{"compound": "K2AgIrH6", "space_group": "P-3m1", "method": "HSE06+BSE", "lowest bright exciton energy [eV]": 3.069, "index of refraction n at a wavelength of 589 nm accounting for electron-hole attraction": 2.113}